| formula | space group | theory | remark | result |
|---|---|---|---|---|
| SnNb3S6 | No. 182 | r2SCAN | metallic, and in good metals electrons carry most of the heat | Wiedemann–Franz estimate of κe at T = 300 K 9.8 W/m·K; Pugh's ratio B/G 1.45; longitudinal elastic wave velocity (vl) 5.17 km/s; sound velocity vT (shear mode) 3.10 km/s; vm 3.43 km/s; θD 368 K; theoretical minimum κL 0.82 W/m·K |
| Au7Zn2Ga2 | No. 44 | r2SCAN | - | Au 5d partial density of states at the Fermi level per eV per Au atom 0.084; Zn 3d partial density of states at the Fermi level per eV per Zn atom 0.007; Ga 4s partial density of states at the Fermi level per eV per Ga atom 0.15; Ga 4p partial density of states at the Fermi level per eV per Ga atom 0.37 |
| Sr2Ag9Zn6 | P6/mmm | r2SCAN | - | Sr-site Vzz 4.54 ×10²¹ V/m²; quadrupole asymmetry parameter for strontium 0.00; absolute value of eQV_zz/h at the strontium nucleus 33.5 MHz; highest pure quadrupole resonance frequency of strontium 5.58 MHz |
| KHg2PdBr8 | No. 2 | r2SCAN+rVV10 | - | average on-site plus induced spin moment μs per Pd 1 μB |